We ran PBE with harmonic solubility and trapping on hydrogen dissolved in Ir alloyed with 50 ppm Ti at 555 °C under −1.5 GPa (remark: positive pressure is hydrostatic tension) and found that its log10 of the apparent Sieverts' constant in mol/(m³ Pa^½) is -6.01.
We ran DFT-LDA on W (-3% biaxial strain parallel to (001)) and found that its resistivity times mean free path, ρλ (in the basal plane) is 6.623 10⁻¹⁶ Ω m² and its resistivity times mean free path, ρλ (along c) is 6.838 10⁻¹⁶ Ω m².